First-principles data

compound; symmetry; system; theory; longitudinal elastic modulus (AMSET input) [GPa]
chalcopyrite ZnGeP2; I-42d; temperature: 300, bands: hse06, carriers: holes, doping: 19; strained cells' stresses (r²SCAN); 158
Bi4Se3S3; Pmc21; -; strained cells' stresses (r²SCAN+rVV10); 58